{"compound": "Ca2Fe2O7", "space_group": "Imma", "method": "r2SCAN+U", "bulk modulus B [GPa]": 147}
{"compound": "SrPdAuGa2", "space_group": "P4/nmm", "method": "r²SCAN", "bulk modulus B [GPa]": 81}
{"compound": "MoRu4Al3", "space_group": "P4/mmm", "method": "r²SCAN", "bulk modulus B [GPa]": 245}
{"compound": "BaSr2Zn", "space_group": "P4mm", "method": "PET-OMAD-S (machine-learned potential)", "bulk modulus B [GPa]": 15}
{"compound": "ZrWSi", "space_group": "Ima2", "method": "PBEsol", "bulk modulus B [GPa]": 200}
{"compound": "Cu8Ag", "space_group": "Immm", "method": "r²SCAN", "bulk modulus B [GPa]": 151}
{"compound": "Cs3Bi3Se5S", "space_group": "Cm", "method": "PET-OMAD-S (machine-learned potential)", "bulk modulus B [GPa]": 33}
{"compound": "HfTi2HgC2Bi", "space_group": "R3m", "method": "r²SCAN", "bulk modulus B [GPa]": 105}